{"compound": "C10H22O4", "space_group": "#14", "method": "HSE06", "calculated band gap E_g [eV]": 7.44}
{"compound": "Ni1 O4 Ti1 Zn1", "space_group": "#74", "method": "r²SCAN+U", "remark": "without LO-TO splitting", "maximum zone-center phonon frequency (no LO-TO splitting) [1/cm]": 696}
{"compound": "Al5 Co1 Pt4", "space_group": "#123", "system": "shear strain of +4.5% between the [001] and [100] directions", "method": "PBEsol+SOC", "magnetic moment [μB/atom]": 0.06}
{"compound": "La3 N6 Np1 Sr2", "space_group": "#12", "system": "237Np Mössbauer effect", "method": "r2SCAN", "neptunium isomer shift referenced to NpAl2 [mm/s]": -27}
{"compound": "alpha-gallium sesquioxide", "measured": "density 6.4762 g/cm³ (α (corundum), 297 K, X-ray density)", "method": "PBEsol", "density [g/cm³]": 6.41, "ΔE vs. competing phases [meV atom⁻¹]": 7}
{"compound": "Al2 Te5", "space_group": "#12", "system": "(10-1) face, top layer half a plane of Te, then Te and Te, from the bulk band edges", "method": "HSE06", "E_vac − E_CBM [eV]": 3.63}
{"compound": "NaOH·H2O", "space_group": "P21/c", "method": "r²SCAN+rVV10", "exfoliation energy [meV/Å²]": 21.9}
{"compound": "Cu2ZnSnSe2S2", "space_group": "Fmm2", "method": "HSE06", "calculated minimum direct band gap [eV]": 0.91, "density [g/cm³]": 5.09, "ΔE vs. competing phases [meV atom⁻¹]": 11}
{"compound": "Ga1 O1 Sc2 Y1", "space_group": "#123", "method": "r2SCAN", "ε′(633 nm)": -2.0, "ε_2 at 633 nm": 26}
{"compound": "Ag3 Cu1 Sn4 Sr2", "space_group": "#115", "method": "r2SCAN", "unscreened Drude plasma energy [eV]": 5.37, "lowest principal unscreened plasma frequency [eV]": 4.60, "lowest plasmon frequency [eV]": 11.70, "−Re(ε)/Im(ε) at a wavelength of 633 nm": 0.66, "percentage of solar radiation absorbed by an opaque slab [%]": 37, "visible light transmittance of a 10 nm film [%]": 50}
{"compound": "CrNi3Pt12", "space_group": "P4/mmm", "method": "r2SCAN", "number of electrons in occupied 3d states per Cr atom": 4.9, "occupied Cr 3d band centre relative to E_F [eV]": -2.24, "number of electrons in occupied 3d states per Ni atom": 8.7, "occupied Ni 3d band centre relative to E_F [eV]": -1.99, "number of electrons in occupied 5d states per Pt atom": 8.9, "occupied Pt 5d band centre relative to E_F [eV]": -3.66}
{"compound": "silver(110) (Fm-3m)/Ca3AsN(100) (Pnma)", "method": "r²SCAN+rVV10", "shortest nearest-neighbor distance across the interface [Å]": 2.16, "interface dipole Δ [eV]": 2.45}
{"compound": "Pt1 Rh1 Sb2", "space_group": "#164", "method": "r2SCAN", "NN Rh–Sb separation [Å]": 2.70, "NN Pt–Sb separation [Å]": 2.76}
{"compound": "S3 Sb8", "space_group": "#166", "method": "rev-vdW-DF2", "density [g/cm³]": 5.79, "electronic DOS g(E_F) [per eV per atom]": 0.06}
{"compound": "LiCa2C3H", "space_group": "#127", "method": "r2SCAN", "electron Fröhlich coupling constant": 2.72, "stabilisation energy of the electron polaron [meV]": 137, "electron-polaron mass m_pol [mₑ]": 2.3, "hole Fröhlich coupling constant": 1.47, "hole polaron binding energy [meV]": 73, "polaronic hole mass [mₑ]": 0.50}
{"compound": "sodium/4H-SiC(000-1) Schottky junction", "method": "r²SCAN with HSE06 band edges", "remark": "this method failed its lab check", "n-type SBH [eV]": 2.81, "p-type SBH [eV]": 0.33}
{"compound": "Bi2 Ge1 Sn1 Te5", "space_group": "#160", "method": "SOGGA", "calculated largest E_g near the Fermi energy [eV]": 0.204, "calculated E_LUMO − E_HOMO [eV]": 0.204}
{"compound": "CuAl3Se5", "space_group": "P1", "system": "at 300 K", "method": "r2SCAN", "cubic force at classical thermal amplitudes (% of harmonic)": 18, "4ph percentage of the scattering rate of heat-carrying modes": 9, "coherences' conductivity κ_C as a percentage of total lattice thermal conductivity": 2}
{"compound": "As3 Cd2 I1", "space_group": "#15", "system": "at T = 600 K", "method": "r²SCAN+rVV10", "wavenumber below which vibrational modes carry 50% of the heat current [1/cm]": 25, "wavenumber below which vibrational modes carry 90% of the heat current [1/cm]": 99}
{"compound": "Bi3 Mg2 Nb3 O14", "space_group": "#166", "method": "HSE06", "calculated band gap E_g [eV]": 3.44}
{"compound": "ordered Cs0.5K1.5ZnH4", "space_group": "#164", "method": "r2SCAN", "formation energy [eV per atom]": -0.27}
{"compound": "YbMgGa4", "space_group": "P-6m2", "system": "electrons", "method": "HSE06 + spin-orbit coupling", "max. power factor/τ (T = 300 K) [×10¹⁰ W/(m K² s)]": 2.7, "max. power factor/τ (T = 600 K) [×10¹⁰ W/(m K² s)]": 8.4, "max. power factor/τ (T = 900 K) [×10¹⁰ W/(m K² s)]": 17}
{"compound": "Ti4C2PS", "space_group": "P-6m2", "method": "r2SCAN", "ε′(633 nm)": 3.6, "ε_2 at 633 nm": 19}
{"compound": "In1 Mg1 Pt2 Sr1", "space_group": "#119", "method": "r2SCAN", "absorption cross section per unit volume of a small sphere in water from 400 to 700 nm [μm²/μm³]": 23, "absorption cross section per unit volume of a small sphere in water from 700 to 1350 nm [μm²/μm³]": 7.8}
{"compound": "Cr1 Ga1 O4 Zn1", "space_group": "#74", "method": "HSE06", "calculated minimum direct band gap [eV]": 4.44}
{"compound": "Bi1 O3 Sb1", "space_group": "#15", "method": "r²SCAN shifted to the HSE06 gap", "long-wavelength index of refraction": 2.31, "electronic dielectric constant": 5.32, "589 nm refractive index": 2.42, "Δn(λ → ∞)": 0.080, "Δn(589 nm)": 0.083, "Abbe's number": 14}
{"compound": "Au1 Sc3 Zn1", "space_group": "#63", "method": "r2SCAN", "number of electrons in occupied 3d states per Sc atom": 2.0, "occupied Sc 3d band centre relative to E_F [eV]": -1.62, "number of electrons in occupied 5d states per Au atom": 9.5, "occupied Au 5d band centre relative to E_F [eV]": -5.28, "number of electrons in occupied 3d states per Zn atom": 9.9, "occupied Zn 3d band centre relative to E_F [eV]": -7.39}
{"compound": "Br8 Cu3 Tl2", "space_group": "#12", "method": "r²SCAN+U+rVV10", "Im ε_inter at ħω = 0.5 eV": 17, "Im ε_inter at ħω = 0.75 eV": 15, "Im ε_inter at ħω = 1 eV": 9.6, "Im ε_inter at ħω = 1.25 eV": 7.0, "Im ε_inter at ħω = 1.5 eV": 6.3, "Im ε_inter at ħω = 2 eV": 3.5}
{"compound": "Au1 Ga12 Y3", "space_group": "#123", "method": "r2SCAN", "density of states at the Fermi level with spin-orbit coupling [per eV per atom]": 0.33}
{"compound": "L12 TiIr3", "space_group": "Pm-3m", "system": "-1% biaxial strain in the (111) plane", "method": "optB88-vdW", "density of electronic states g(E) within roughly 0.2 eV on either side of the Fermi level [states/eV per atom]": 0.669, "mean magnitude of the group velocity on the Fermi surface [10⁵ m/s]": 4.936}
{"compound": "Ga1 Si2 Y6", "space_group": "#71", "method": "r2SCAN", "unscreened Drude plasma energy [eV]": 1.22, "lowest principal unscreened plasma frequency [eV]": 1.09, "lowest plasmon frequency [eV]": 13.61, "percentage of solar radiation absorbed by an opaque slab [%]": 48, "visible light transmittance of a 10 nm film [%]": 27, "hyperbolic bandwidth [eV]": 0.00}
{"compound": "ordered MgTe0.5Se0.5", "space_group": "#122", "system": "Mg self-interstitial (Mg_{i}), in the growth regime where the defect forms most readily", "method": "r²SCAN+rVV10 with HSE06 band edges", "defect formation energy of the +2 charge state for E_F at the valence band edge [eV]": -2.68}